RhSiSr [P4/nmm] | DFT-r2SCAN | lowest ω_opt(Γ) (< 0 if imaginary): 90.19 1/cm
Al3CoSc3Sn2 [P-62m], on the lattice of Sc3CoAl3Ge2 | DFT-PBEsol | intrinsic resistivity at 300 K: 23.2 μΩ-cm
PmCoH6 [R-3m] | r2SCAN shifted to the HSE06 gap (remark: 4f levels left out) | direct absorption edge (α = 1 μm⁻¹): 3.54 eV | calculated absorption onset relative to the band gap: 0.88 eV | direct absorption edge (α = 10 μm⁻¹): 3.88 eV | direct absorption coefficient at 589 nm: 0.00 per μm | ideal PCE at 0.5 μm absorber thickness (direct transitions only): 0.8 %
PtNiAl2 [P4/mmm] | DFT-HSE06 | formation energy: -0.92 eV per atom
CdPb3Sn2Te6 [C2/m] | DFT-r2SCAN | mean atomic volume: 32.9 A^3/atom
BiSbSr [P21/m] | r2SCAN+rVV10 | interband ε_2 at 3 eV: 11 | interband ε_2 at 5 eV: 6.9
ordered Ba0.25Sr0.75F2 [Pm-3m], S replacing F | r2SCAN with HSE06 band edges (remark: further charges may be stable) | no-phonon line energy for hole trapping by the defect in charge state -1: 4.79 eV | Franck–Condon relaxation energy on hole trapping by the -1 charge state: 1.08 eV | mean phonon energy ħω for hole capture at q = -1: 38 meV | lower bound on the Huang–Rhys factor S for hole capture in charge state -1: 28.8 | emission maximum assuming radiative hole capture by a center of charge -1: 3.71 eV
CaGaZn [Pnma] | DFT-r2SCAN | Ca 3d PDOS at E_F (states/eV/Ca atom): 0.45 | Zn 3d PDOS at E_F (states/eV/Zn atom): 0.014 | Ga 4s PDOS at E_F (states/eV/Ga atom): 0.022 | Ga 4p PDOS at E_F (states/eV/Ga atom): 0.70
Be3HgTe4 [P-43m], +3% biaxial strain in the (110) plane, other dimensions held | DFT-PBEsol (remark: without LO-TO splitting) | highest-frequency Γ mode without LO–TO splitting: 449 1/cm
BHfNNb [R3m] | MACE-MPA-0 (machine-learned potential) | formation energy: -1.03 eV per atom
AgMgPdY (110) [F-43m], 21.6 Å film | MACE-MPA-0 (machine-learned potential) | surface energy σ: 0.80 J/m^2
Rb2CrO4 [Pnma], (100) surface, ending in Rb over 2 O, O, Cr and O, from the bulk band edges | DFT-HSE06 | CBM depth below vacuum: 2.61 eV
AlCoFeSi [F-43m] | DFT-r2SCAN | colour parameter L*: 75 | redness (a*): -1 | colour coordinate b*: 5 | colour coordinate C* (CIELAB): 6
Ba2CeO6Ru [Fm-3m] | DFT-r2SCAN | formation energy: -2.75 eV per atom
a-Si0.6Mg0.4O1.6 | DFT-r2SCAN (remark: a learned potential made the glass) | formation energy: -2.919 eV per atom
HfNbTe6Zr [P3m1] | BEEF-vdW | formation energy: -0.66 eV per atom
BiBr6CsSn [P312] | TM | electron band mass: 0.66 m₀
Au4Ba5Pd [P4/mmm] | DFT-r2SCAN | Re(ε) at 633 nm: 0.57 | absorptive part ε_2 of the complex permittivity for 633 nm light: 9.7
GeTe3 [P4/mmm] | DFT (LDA) | mean atomic volume: 28.1 A^3/atom
F6Rb2Th [P-62m], native Rb interstitial, in the growth that favours it most | r2SCAN with HSE06 band edges (remark: further charges may be stable) | formation energy at the VBM for charge state +1: -5.02 eV
Au3Ga8Tb3 [Immm] | DFT-r2SCAN (remark: metallic, and in good metals electrons carry most of the heat) | bulk modulus divided by modulus of rigidity: 2.30 | longitudinal wave velocity: 3.88 km s⁻¹ | transverse acoustic velocity: 2.04 km s⁻¹ | average speed of sound: 2.28 km s⁻¹ | θ_D: 255 K | amorphous limit of the lattice thermal conductivity: 0.63 W/m·K
La3Au3Ga [C2/m] | DFT-r2SCAN | Ga-site V_zz: 5.90 ×10²¹ V/m² | η_Q(Ga): 0.33 | Ga quadrupolar coupling magnitude: 24.4 MHz | position of the highest-frequency peak in the gallium NQR spectrum: 12.4 MHz
4H-S2Sn, Mo replacing Sn, 1 in 8 | r2SCAN+rVV10 | substitution energy E_sub: 0.17 eV
CuMg6Rh5 [Immm] | DFT-r2SCAN | Cu-site V_zz: -0.78 ×10²¹ V/m² | η_Q(Cu): 0.36 | Cu quadrupolar coupling magnitude: 4.14 MHz | position of the highest-frequency peak in the copper NQR spectrum: 2.11 MHz
Hf2O9Sr3V [C2/m] | r2SCAN+U | mean V spin moment together with the spin it induces in its surroundings: 1 Bohr magnetons
Ca3Pd [Cmcm] | DFT-r2SCAN | shear modulus of elasticity: 13.3 GPa | elastic modulus (E): 34.2 GPa | Poisson ratio: 0.28 | mass density: 2.97 g/cm^3 | bulk modulus of elasticity: 25.5 GPa | A_U: 0.42
In2NSc2 [R-3m] | DFT-r2SCAN | phonon energy ħω below which 50% of the resistivity ρ(77 K) arises: 9.1 meV
Cu2MgSiSe4 (110)/AlGaN2 (010) [wurtzite (10-10)] stack | r2SCAN+rVV10 with HSE06 band edges | valence-band edge of Cu2MgSiSe4 above that of AlGaN2: 1.89 eV | conduction-band edge of Cu2MgSiSe4 above that of AlGaN2: -0.39 eV
C3N6Sc2 [R-3c] | DFT-r2SCAN | optical dielectric constant calculated with r2SCAN: 4.32
AsCdPSi [I212121] | DFT-r2SCAN | As quadrupolar coupling magnitude: 93.2 MHz | position of the highest-frequency peak in the arsenic NQR spectrum: 52.4 MHz | P-site V_zz: -5.52 ×10²¹ V/m² | η_Q(P): 0.74
PbS5Sn4 [R-3m] | DFT-r2SCAN (remark: without LO-TO splitting) | highest-frequency Γ mode without LO–TO splitting: 232 1/cm
LiGaRh4O8 [F-43m], holes | HSE06 + spin-orbit coupling | thermoelectric power (TEP) at 300 K with doping of 1e+18 per cubic centimetre: 739 uV/K | thermoelectric power (TEP) at 300 K with doping of 1e+19 per cubic centimetre: 541 uV/K | thermoelectric power (TEP) at 300 K with doping of 1e+20 per cubic centimetre: 346 uV/K | thermoelectric power (TEP) at 300 K with doping of 1e+21 per cubic centimetre: 168 uV/K